{"compound": "Cu4In3Sn3", "space_group": "P3m1", "method": "DFT-PBEsol", "volume of the unit cell [Å³]": 196.6, "number of atoms in the cell": 10}
{"compound": "t-Se", "method": "DFT (LDA)", "volume of the unit cell (3 atoms) [Å³]": 68.39}
{"compound": "Al5GaN6", "space_group": "P3m1", "method": "DFT-r2SCAN", "volume of the unit cell [Å³]": 126.7, "number of formula units Z": 1}
{"compound": "SnGeTe2", "space_group": "P4/mmm", "method": "SCAN", "volume of the unit cell [Å³]": 115.4, "number of atoms in the cell": 4}